Simulation summary

Q: What does SevenNet-0 (machine-learned potential) give for rhombohedral CdIn₄P₄Se (R3m)?
A: The Hill-averaged shear modulus GH is 24.26 GPa, the isotropic Young's modulus in the Voigt–Reuss–Hill (VRH) scheme is 63.27 GPa, the C11 is 90.74 GPa, the C12 is 36.06 GPa, the C13 is 33.89 GPa and the C33 is 94.77 GPa.

Q: What does r2SCAN give for tetragonal Mg₁₅In₄Ga (P4/mmm)?
A: The volume is 21.8 Å³ per atom.